First-principles data

Calculations on Zn2SiTe4 (space group I-4) (temperature: 300) with r2SCAN yield a lattice thermal conductivity in its best direction at 300 K by the Boltzmann equation in r2SCAN of 5.89 W/(m K), a mean lattice thermal conductivity with one isotope of each element at 300 K by the Boltzmann equation in r2SCAN of 5.51 W/(m K), a share of the heat-carrying phonons' scattering that is by four-phonon collisions at 300 K by the Boltzmann equation in r2SCAN of 7.0 %, a free path beyond which half of the heat is carried at 300 K by the Boltzmann equation in r2SCAN of 81.0 nm, a lattice thermal conductivity along a at 300 K by the Boltzmann equation in r2SCAN of 5.89 W/(m K) and a lattice thermal conductivity along b at 300 K by the Boltzmann equation in r2SCAN of 5.89 W/(m K). With r2SCAN+rVV10, we obtain for rhombohedral KNa2PuI6 (space group R3, rhombohedral) a distance to the next valence band of its spin of 0.17 eV and a distance to the valence top of the other spin of 0.96 eV. Calculations on cubic TiCoPtZn (space group F-43m, cubic) with r2SCAN yield a volume of 13.7 Å³ per atom. With r2SCAN, we obtain for orthorhombic Sc2Ag3Sn3 (space group Pmmm, orthorhombic) a resistivity times mean free path along worst axis of 23.8 ×10⁻¹⁶ Ω m². Calculations on TaIr (space group P4/mmm) with SevenNet-l3i5 (machine-learned potential) yield a lowest optical phonon at the zone centre (negative if imaginary) of 68.28 cm⁻¹. Calculations on tetragonal Au4Zn3Ga (space group I4/mmm, tetragonal) with r2SCAN yield a states at the Fermi level of 0.22 per eV per atom. With r2SCAN + SOC, we obtain for tetragonal Ag5BiF8 (space group I-4m2, tetragonal) (remark: The holes are so heavy that they may hop rather than move in bands, which the calculation assumes) a undoped conductivity over relaxation time (900 K) of 0.00024 ×10¹⁸ per Ω m s. With r2SCANh, we obtain for cubic Sr2LaFeO6 (space group Fm-3m, cubic) (remark: not the ground state) a net moment of 0.30 μB per atom. Calculations on monoclinic anhydrous magnesium perchlorate (space group P21/c, monoclinic) with HSE06 yield a calculated band gap of 7.87 eV. With r2SCAN+rVV10, we obtain for Ta(110) (Im-3m) deposited on PbO(100) (Pbcm) a shortest distance across of 2.90 Å and an interface dipole of 1.74 eV. Calculations on orthorhombic Y2Zn5Al3 (space group Ibam, orthorhombic) with r2SCAN yield a states at the Fermi level of 0.33 per eV per atom. Calculations on the (1 0 2) face of orthorhombic YAsTe (space group Pnma, orthorhombic) (terminated by a half-occupied layer of As over Te, from the bulk band edges) with HSE06 yield a surface ionization energy of 5.54 eV. With r2SCAN, we obtain for monoclinic Pd4AuSn (space group C2/m, monoclinic) a states at Fermi level with spin-orbit coupling of 0.39 per eV per atom. Calculations on tetragonal ordered Cd0.5Zn0.5GeP2 (space group I-4, tetragonal) with HSE06 + SOC yield a undoped Seebeck coefficient (900 K) of -245 μV/K. With r2SCAN, we obtain for cubic Sc2InS4 (space group Fd-3m, cubic) a phonon-limited resistivity at 300 K along the best direction in r2SCAN, with any correction for spin-orbit coupling of 139.35 μΩ cm. With r2SCAN, we obtain for rhombohedral ordered PbZr0.6Ti0.4O3 (space group R3m, rhombohedral) an electrons per atom (filled shells, Pb 6s) of 1.8, a band centre from the valence band top (filled shells, Pb 6s) of -5.48 eV, an electrons per atom (filled shells, Pb 6p) of 0.9, a band centre from the valence band top (filled shells, Pb 6p) of -2.96 eV, an electrons per atom (filled shells, Zr 4d) of 1.8 and a band centre from the valence band top (filled shells, Zr 4d) of -3.35 eV. Calculations on Zr2Cr4Si5 (space group Ibam) with r2SCAN yield a largest spin moment within a sphere of 1.86 μB and a best other order less best altermagnet of -31 meV per magnetic atom. Calculations on free carriers (electrons) in orthorhombic Y2TiSnO7 (space group Imma, orthorhombic) with HSE06 + SOC yield a highest power factor over relaxation time (300 K) of 4.6 ×10¹⁰ W/(m K² s), a highest power factor over relaxation time (600 K) of 12 ×10¹⁰ W/(m K² s) and a highest power factor over relaxation time (900 K) of 17 ×10¹⁰ W/(m K² s). With HSE06, we obtain for monoclinic Cs2NpCl4F2 (space group C2/m, monoclinic) a calculated least direct gap of 3.94 eV. Calculations on rhombohedral Cs2ThW3O12 (space group R-3m, rhombohedral) with r2SCAN yield an electrons per atom (filled shells, W 5d) of 3.0, a band centre from the valence band top (filled shells, W 5d) of -4.47 eV, an electrons per atom (filled shells, O 2p) of 4.8 and a band centre from the valence band top (filled shells, O 2p) of -2.49 eV. With MS-B86bl, we obtain for hexagonal Hf3Zr3PtSb2 (space group P-62m, hexagonal) (biaxial ε∥ = -1%, (0001) plane) a density of states within about 0.2 eV of the Fermi level of 0.648 states/eV per atom, an energy relative to the unstrained cell of 3.408 meV/atom and a mean in-plane stress, positive in tension of -2.353 GPa. Calculations on Mg2NbPt3Bi3 (space group Cc) with r2SCAN yield a field gradient Vzz (Nb) of -0.73 ×10²¹ V/m², a field gradient's asymmetry (Nb) of 0.50, a quadrupole coupling size (Nb) of 5.67 MHz and a highest NQR line (Nb) of 0.925 MHz. Calculations on monoclinic YMg3Ir (space group P21/m, monoclinic) with r2SCAN yield a field gradient Vzz (Y) of 9.68 ×10²¹ V/m² and a field gradient's asymmetry (Y) of 0.01. Calculations on Na4Y3BiTe8 (space group R-3m) with r2SCAN+rVV10 yield a volume of 31.4 Å³ per atom. With r2SCAN+D3(BJ), we obtain for tetragonal MgAl2Se4 (space group I-42m, tetragonal) (biaxially strained by +3% in the (001) plane, cell otherwise fixed) a static permittivity of 7.6. Calculations on orthorhombic Ag4Cu (space group Immm, orthorhombic) with r2SCAN yield an energy of formation of 0.07 eV per atom. Calculations on rhombohedral YNiZn4 (space group R3m, rhombohedral) with SevenNet-l3i5 (machine-learned potential) yield a lowest optical phonon at the zone centre (negative if imaginary) of 53.61 cm⁻¹. With r2SCAN, we obtain for an Al contact on CdTe(110) an interface energy of 0.811 J/m². Calculations on CsNdMgTe3 (space group Cmcm) with r2SCAN+rVV10 yield a nearest neighbours (Mg–Te) of 2.76 Å, a nearest neighbours (Nd–Te) of 3.19 Å and a nearest neighbours (Cs–Te) of 3.82 Å. With r2SCAN + SOC, we obtain for holes in orthorhombic ordered Cd0.75Zn0.25O (space group Cmmm, orthorhombic) (remark: The undoped crystal's own electrons and holes change the coefficient by 10 μV/K or more up to 10¹⁹ per cm³ at 300 K, up to 10²⁰ at 600 K and up to 10²⁰ at 900 K, and the second set's often at heavier doping and lower temperature too. Those values, of which some even have their sign reversed, hang on the gap, and on giving electrons and holes the same relaxation time. r2SCAN usually makes a gap too narrow. HSE06 gives these bands a gap of 0.92 eV) a highest power factor over relaxation time (300 K) of 35 ×10¹⁰ W/(m K² s), a highest power factor over relaxation time (600 K) of 90 ×10¹⁰ W/(m K² s) and a highest power factor over relaxation time (900 K) of 130 ×10¹⁰ W/(m K² s). Calculations on monoclinic Rb3Bi2PuS6 (space group C2/m, monoclinic) with r2SCAN+rVV10 yield an energy of formation of -1.28 eV per atom. With r2SCAN, we obtain for tetragonal CdGa2GeAs4 (space group I-42m, tetragonal) a net moment of 0.00 μB per atom.